DFT results

Task: estimate the r2SCAN+rVV10 result for PrDyYb$_2$S$_6$ (#11).
Answer: μ$_{tot}$ (excl. Pr 4f and Dy 4f moments) 0.00 μB per formula unit